HSE06 predicts that ordered Ba$_{0.5}$Ca$_{0.5}$TiO$_3$ in Amm2 has a cell volume of 255.6 Å³, a number of atoms in the cell of 20 and a volume per atom of 12.78 Å³.
optB88-vdW predicts that ordered W$_{0.75}$Mo$_{0.25}$S$_{1.5}$Se$_{0.5}$ in P3m1 has a cell volume (12 atoms) of 228.3 Å³.
MS2 gives chalcopyrite FeAgSe$_2$ in I-42d a cell volume V (16 atoms) of 375.7 Å³.
SevenNet-0+D3(BJ) (machine-learned potential) predicts that GaInO$_3$ in Cmc2$_1$ has a unit cell volume of 254.7 Å³, a number of atoms in the cell of 20 and a volume per atom of 12.74 Å³.